AgCd2GaO4 (space group I-42m) by r2SCAN => Ga quadrupolar coupling magnitude 1.72 MHz, frequency of the uppermost Ga NQR line 0.859 MHz, electric field gradient (EFG) V$_{zz}$ at oxygen nuclei -3.51 ×10²¹ V/m², η of the EFG at O 0.96, O quadrupolar coupling magnitude 2.17 MHz, frequency of the uppermost O NQR line 0.579 MHz
Ag12ZnSn3 (space group P4/mmm) by r2SCAN => distance between nearest silver atoms 2.82 Å, distance between the nearest silver and zinc atoms 2.82 Å, distance between the nearest silver and tin atoms 2.97 Å